r2SCAN + SOC predicts that ScVCu4Zn2 in P4/mmm has a V orbital magnetic moment (spin quantization axis along c) of -0.016 μ_B.
r2SCAN + SOC gives O3-NaVS2 in R-3m an orbital moment per V atom (M ∥ a) of -0.041 μ_B.